Simulation summary

Within optB86b-vdW, the (010) Sc6GeS5 surface (space group C2/m, No. 12) (16.5 Å film) is found to have a work function of 3.2 eV.
Within B3LYP, Ga2EuSe4 (space group Fddd, No. 70) (on the r2SCAN+rVV10 structure) is found to have a calculated least direct gap of 2.22 eV.
bismuth metasilicate (Bi2SiO5) (space group Pnma, No. 62) was studied in HSE, where its calculated least direct gap equals 4.31 eV, its calculated band gap with spin-orbit coupling equals 3.41 eV and its calculated least direct gap with spin-orbit coupling equals 3.98 eV.
TiAl(101) on a Si3N4(0001) (α-silicon nitride type) substrate was studied in r2SCAN+rVV10 with HSE06 band edges, where its electron barrier equals 3.42 eV.
AlGaCu (space group F-43m, No. 216) was studied in rVV10, where its density of states within about 0.2 eV of the Fermi level equals 0.320 states/eV per atom and its mean Fermi velocity equals 11.31 10⁵ m/s.
Ag3KRb2Sb2 (space group R-3m, No. 166) was studied in HSE, where its calculated band gap equals 1.8 eV.
InAl4BP6 (space group Cm) was studied in MN15, where its onset of strong absorption (10 per μm) equals 4.922 eV, its reflectance at 589 nm equals 20.27 %, its refractive index at 589 nm equals 2.638, its extinction coefficient at 589 nm equals 0.000, its refractive index at 193 nm equals 4.382 and its extinction coefficient at 193 nm equals 1.924.
Holes in InSe2 (space group C2/m) was studied in r2SCAN with spin–orbit coupling (remark: The undoped crystal's own electrons and holes change the coefficient by 10 μV/K or more up to 10¹⁸ per cm³ at 600 K and up to 10¹⁹ at 900 K, and the second set's often at heavier doping and lower temperature too. Those values, of which some even have their sign reversed, hang on the gap, and on giving electrons and holes the same relaxation time. r2SCAN usually makes a gap too narrow. HSE06 gives these bands a gap of 0.87 eV), where its Seebeck coefficient at 900 K (doping 1e+18 per cm³) equals -36 μV/K, its Seebeck coefficient at 900 K (doping 1e+19 per cm³) equals 342 μV/K, its Seebeck coefficient at 900 K (doping 1e+20 per cm³) equals 279 μV/K and its Seebeck coefficient at 900 K (doping 1e+21 per cm³) equals 116 μV/K.